We ran rev-vdW-DF2 on GeI₂ (germanium diiodide) in R3̄m and found that its total spin moment per formula unit is 0.00 μB. We ran DFT (r2SCAN) on Ti₄Pb₂O₉F₂ in C2/m and found that its total spin moment per formula unit is 0.00 μB. We ran DFT (r2SCAN) on CoGe₂ (cobalt digermanide) in Fm3̄m and found that its total spin moment per formula unit is 0.00 μB. When TiO2 in P2/m is calculated with DFT (r2SCAN), the total spin moment per formula unit is 0.00 μB. When Na₃BO₃ (sodium orthoborate) in Pmmn is calculated with DFT (r2SCAN), the total spin moment per formula unit is 0.00 μB. We ran DFT (r2SCAN) on Al₅Ni₃Mo₄B₄ in Pmm2 and found that its total spin moment per formula unit is 0.00 μB. We ran DFT (r2SCAN) on cementite (iron carbide) and found that its total spin moment per formula unit is 6.71 μB. When Zn₄AgTi₃ in Pmmm is calculated with DFT (r2SCAN), the total spin moment per formula unit is 0.00 μB. We ran hybrid DFT (HSE06) on Fe₂Ca₃O₅Br₂ in I4/mmm (remark: other calculations of this phase find no net moment) and found that its total spin moment per formula unit is 9.97 μB. When Sn₄Mn₈MoNb₃ in Pm3̄m is calculated with DFT (r2SCAN), the total spin moment per formula unit is 21.72 μB. When Ni₂PbO₃ in Cmmm is calculated with DFT (r2SCAN) (remark: another spin order may be lower), the total spin moment per formula unit is 1.3 μB. When Co10NiIr in P3m1 is calculated with DFT-PBE (remark: another spin order may be lower), the total spin moment per formula unit is 17.46 μB. We ran DFT (r2SCAN) on LiI in P63mc and found that its total spin moment per formula unit is 0.00 μB. We ran vdW-DF on AlFeMn₂ in P4/mmm (remark: another spin order may be lower) and found that its total spin moment per formula unit is 5.44 μB. When Bi₅MgDy₄ in R3̄m is calculated with DFT (r2SCAN) (remark: 4f moments left out), the total spin moment per formula unit is 0.00 μB. We ran DFT-PBEsol on TiLuSi₂O₇ in C2/c (remark: another spin order may be lower) and found that its total spin moment per formula unit is 1.00 μB. We ran r²SCAN+U on CuCeFr₂Cl₆ in Fm3̄m and found that its total spin moment per formula unit is 1.0 μB. We ran r²SCAN+rVV10 on InSbSe₄ in P2/m and found that its total spin moment per formula unit is 0.00 μB. We ran DFT (r2SCAN) on AgBaNaSiO₄ in P4̄2c and found that its total spin moment per formula unit is 0.00 μB. We ran PBE+U on Rb2Mn3O7 in P-421m (remark: another spin order may be lower) and found that its total spin moment per formula unit is 9.0 μB. We ran DFT (r2SCAN) on MnNb₄C₄ in I4/m and found that its total spin moment per formula unit is 0.00 μB. We ran DFT (r2SCAN) on Zn₅Pt₁₁Pd₈ in P4/mmm and found that its total spin moment per formula unit is 0.00 μB. When Sn₄In₇Cd₄CrAs₁₆ in I4̄ is calculated with r²SCAN+rVV10 (remark: the magnetic order is undecided), the total spin moment per formula unit is 3.00 μB. When SnIr2O7 in C2/c is calculated with r²SCAN+rVV10, the total spin moment per formula unit is 0.00 μB.